BiCaGaO4 (space group Cmcm, #63) was studied in r²SCAN, where its electron mass (along b) equals 0.55 m_e, its electron mass (along c) equals 0.65 m_e and its electron mass (along a) equals 1.9 m_e.

CrMo5V4 (space group P4/mmm, #123) was studied in r²SCAN, where its unscreened plasma energy of free electrons equals 7.11 eV, its least unscreened plasma energy over polarisations equals 6.64 eV, its lowest plasmon equals 11.20 eV, its plasmonic quality −ε1/ε2 at 633 nm equals 0.08, its sunlight absorbed by an opaque piece equals 33 % and its daylight through a 10 nm film equals 15 %.

chalcopyrite BCuSe2 (space group I-42d, #122) ((100) plane strained biaxially by +1%, remaining dimensions unchanged) was studied in HSE06, where its calculated band gap equals 2.49 eV.

GaGe2V5 (space group I4/mcm, #140) was studied in r²SCAN, where its nearest neighbours (Ga–Ga) equals 2.41 Å, its nearest neighbours (V–V) equals 2.41 Å and its nearest neighbours (V–Ge) equals 2.54 Å.

ruarsite (AsRuS) (space group P21/c, #14) was studied in HSE06, where its calculated smallest direct gap equals 2.026 eV.

BaPdTe3Y (space group Cmcm, #63) was studied in r²SCAN+rVV10, where its electrons per atom (filled shells, Ba 5p) equals 6.0, its band centre from the Fermi level (filled shells, Ba 5p) equals -13.39 eV, its electrons per atom (filled shells, Y 4d) equals 2.0, its electrons per atom (filled shells, Pd 4d) equals 9.4, its band centre from the Fermi level (filled shells, Pd 4d) equals -2.36 eV and its electrons per atom (filled shells, Te 5s) equals 1.8.

Within r²SCAN, the (100) surface of BaBeF4 (space group Pnma) (ending in Ba over F) is found to have a filled surface states above valence top of 0.36 eV and a tensile surface stress averaged over directions of 0.0 N/m.

Within r²SCAN, Ag10CaPd2 (space group Fmmm, #69) is found to have a nearest neighbours (Ag–Ag) of 2.72 Å, a nearest neighbours (Pd–Ag) of 2.72 Å and a nearest neighbours (Ca–Ag) of 3.29 Å.

Within r²SCAN shifted to the HSE06 gap, O6PdRhSr (space group P312, #149) is found to have a refractive index at 589 nm (across c) of 1.13 and a refractive index at 589 nm (along c) of 1.76.

BaHg3La2 (space group P4/mmm, #123) (cell parameters taken from CaLa2Hg3) was studied in PBEsol, where its lowest optical phonon at the zone centre (negative if imaginary) equals 44.99 cm⁻¹.

Zn3Mo2O9 (space group P21/m) was studied in strained cells' levels (r²SCAN, without spin-orbit coupling), where its electrons' deformation potential equals 0.7 eV.

Within r²SCAN+U+rVV10, Br12LiMn3Rb4 (space group Im-3m, #229) is found to have a states at the Fermi level per eV per atom of its element (Mn 3d) of 0.34 and a states at the Fermi level per eV per atom of its element (Br 4p) of 0.27.

Within r²SCAN+SOC, holes in half-Heusler HfRhSb (remark: The undoped crystal's own electrons and holes change the coefficient by 10 μV/K or more up to 10¹⁸ per cm³ at 900 K, and the second set's often at heavier doping and lower temperature too. Those values hang on the gap, and on giving electrons and holes the same relaxation time. HSE06 gives these bands a gap of 1.44 eV) is found to have a Seebeck coefficient at 900 K (doping 1e+18 per cm³) of 668 μV/K, a Seebeck coefficient at 900 K (doping 1e+19 per cm³) of 500 μV/K, a Seebeck coefficient at 900 K (doping 1e+20 per cm³) of 305 μV/K and a Seebeck coefficient at 900 K (doping 1e+21 per cm³) of 132 μV/K.

A neutral In-on-As antisite (site 1 of 5) in In4Al2As5Sb (space group P3m1) (36-atom cell) was studied in r²SCAN (remark: doubtful: the moment doesn't fit the electron count, so bands are partly filled on this k-mesh), where its calculated gap between filled and empty levels equals 0.000 eV.

Within r²SCAN+U+rVV10, BiBr6CsCu (space group P1, #1) is found to have a mean Bader basin volume (Cs) of 38.9 Å³, a mean Bader basin volume (Bi) of 21.9 Å³, a mean Bader basin volume (Cu) of 12.6 Å³ and a mean Bader basin volume (Br) of 37.6 Å³.

Within PBEsol, TiSi3O8 (space group P2/m) is found to have a calculated smallest direct gap of 1.160 eV.

SSeTi (space group P21/m, #11) was studied in HSE06, where its calculated band gap equals 0.14 eV.

CuK2S8U3 (space group R3m, #160) was studied in HSE06, where its calculated band gap equals 0.26 eV.

AuPtSn2 (space group P-3m1, #164) was studied in r²SCAN, where its mean Bader basin volume (Pt) equals 22.5 Å³, its mean Bader basin volume (Au) equals 23.3 Å³ and its mean Bader basin volume (Sn) equals 20.1 Å³.

CsCl-type LaCd (space group Pm-3m) was studied in r²SCAN, where its width of the hyperbolic range of photon energy equals 0.00 eV, its chroma C* equals 9, its lightness L* equals 81.9, its redness a* equals -7, its yellowness b* equals 6 and its least plasma energy over polarisations equals 4.22 eV.

Within r²SCAN, Cu4Hf3 (space group I4/mmm, #139) is found to have an electrons outside the atoms per formula unit of 0.30.

Within r²SCAN, KRb3Se4Th (space group P1, #1) is found to have an energy of mixing from K4ThSe4 and Rb4ThSe4 in the C2/m structure of 2.038 meV/atom.

Within HSE06, ordered Cd0.25Hg0.25Zn0.5Se (space group P3m1, #156) (+6.75% shear deformation between [11-20] and [1-100]) is found to have a lowest optical phonon at the zone centre (negative if imaginary) of 24.20 cm⁻¹.

AlNaSiTe4 (space group I-4, #82) was studied in vdW-DF-C09, where its elastic Debye temperature equals 153.9 K.